Simulation summary

compound, space group, method, result
Ga₇AlP₆Sb₂, "Pm, no. 6", GFN1-xTB (tight binding), unit cell volume 377.7 Å³; number of formula units Z 1
SbGa2As3, P3m1, rSCAN, unit cell volume (6 atoms) 160.1 Å³